Computed values

compound & space group & functional & result \\
\hline
α-Co2P2O7 & P21/c & DFT-HSE06 & calculated smallest direct band-gap energy E_g,dir 4.70 eV; calculated density 3.97 g cm⁻³; energy above the convex hull of competing phases 0 meV atom⁻¹ \\
Hf2ON2 & P1 & DFT-HSE06 & calculated smallest direct band-gap energy E_g,dir 3.31 eV; bandgap calculated with spin–orbit coupling (SOC) 3.15 eV; calculated direct gap E_g,dir with spin-orbit coupling included 3.31 eV \\